Computed values

[DFT (r2SCAN)] MnLaGe3 (No. 65): resistivity times mean free path along worst axis = 109 ×10⁻¹⁶ Ω m²
[DFT (r2SCAN)] RhLaTe (No. 194): resistivity times mean free path along worst axis = 90.4 ×10⁻¹⁶ Ω m²